lead tungsten oxide (Pb₃W₂O₉) [No. 166] by DD-r²SCANH with spin-orbit coupling => smallest vertical gap relative to the band gap Eg, both from DD-r2SCANH 0.10 eV
potassium magnesium antimonide (KMgSb) [No. 129] by DD-r²SCANH with spin-orbit coupling => smallest vertical gap relative to the band gap Eg, both from DD-r2SCANH 0.01 eV